Calculated properties

Within r2SCAN, Br6In3K2Tl (C2, #5) is found to have a ΔEf of -1.27 eV/atom.
CaO4PbRb2 (P2/m, #10) was studied in r2SCAN, where its ΔEf equals -1.81 eV/atom.
Within r2SCAN, Ba3NiTa2O9 (P-3m1) is found to have a ΔEf of -3.05 eV/atom.
Within r2SCAN, Ge3IrSc3 (Cmcm, #63) is found to have a ΔEf of -0.88 eV/atom.
CsSr4YAs4 (Pmc21) was studied in r2SCAN, where its ΔEf equals -1.18 eV/atom.
Within HSE06, WRu3CoSi5 (P4mm) is found to have a ΔEf of -0.45 eV/atom.
Within r2SCAN, K2AgAs (Cmcm) is found to have a ΔEf of -0.50 eV/atom.
Within r2SCAN, AlNiY (P-62m, #189) is found to have a ΔEf of -0.60 eV/atom.
Hf6NO2 (P-31m, #162) was studied in r2SCAN, where its ΔEf equals -1.70 eV/atom.
DyRhZn (Pnma, #62) was studied in r2SCAN, where its ΔEf equals -0.79 eV/atom.
Within r2SCAN, In3Mg4 (P63/m, #176) is found to have a ΔEf of -0.09 eV/atom.
C7H6K3N3O4PbS3 (P21/m, #11) was studied in r2SCAN+rVV10, where its ΔEf equals -0.65 eV/atom.
Within optB86b-vdW, ZrCl4 (P2/c) is found to have a ΔEf of -2.02 eV/atom. Experiment gives ZrCl4 (P2/c) a formation enthalpy of -980.5 kJ/mol, or -2.032 eV/atom (single crystal, 298 K).
Within r2SCAN, Au5MgSr (I-4m2, #119) is found to have a ΔEf of -0.58 eV/atom.
O9Pr2W2 (P21/c, #14) was studied in HSE06, where its ΔEf equals -2.78 eV/atom.
Within LDA, In5GaP6 (P31m) (remark: doubtful: it includes the strain energy of another functional's geometry) is found to have a ΔEf of -0.23 eV/atom.